DFT results

AlB2-type DyGa$_2$ by r2SCAN → states at the Fermi level per eV per atom of its element (Dy 5d) 0.69, states at the Fermi level per eV per atom of its element (Ga 4s) 0.011, states at the Fermi level per eV per atom of its element (Ga 4p) 0.16
tetragonal sodium gallium telluride NaGaTe2 (I4/mcm, tetragonal) by r2SCAN+rVV10 → bulk over shear modulus 2.57, longitudinal sound speed 2.82 km/s, transverse sound speed 1.43 km/s, mean sound speed 1.60 km/s, Debye temperature 156 K, minimum lattice thermal conductivity 0.34 W/(m K)
PbAt$_2$, two-dimensional crystal, 180°-twisted bilayer, At-on-Pb stacking by rev-vdW-DF2 → calculated smallest direct gap 1.992 eV
a-Si$_{0.62}$La$_{0.38}$O$_{1.81}$ by r2SCAN+rVV10 (remark: a learned potential made the glass) → density 4.14 g/cm³
Sr3Ca4Sn3N2 (Cmmm) by r2SCAN → field gradient Vzz (N) 1.63 ×10²¹ V/m², field gradient's asymmetry (N) 0.93, quadrupole coupling size (N) 0.807 MHz, highest NQR line (N) 0.793 MHz
orthorhombic Y$_2$HfCu$_4$Ge$_4$ (No. 71) by r2SCAN → field gradient Vzz (Cu) -2.20 ×10²¹ V/m², field gradient's asymmetry (Cu) 0.26, quadrupole coupling size (Cu) 11.7 MHz, highest NQR line (Cu) 5.93 MHz
La2Pd3CuSi4 (P-4m2) by r2SCAN → colour CIELAB (L*) 74, colour CIELAB (a*) 3, colour CIELAB (b*) 5, colour CIELAB (C*) 6
Na4MgSi2Se6 (C2) by r2SCAN → elastic constant (C44) 17.2 GPa, elastic constant (C55) 22.3 GPa, elastic constant (C66) 20.3 GPa, elastic constant (C15) -0.7 GPa, elastic constant (C25) 2.8 GPa, elastic constant (C35) -0.2 GPa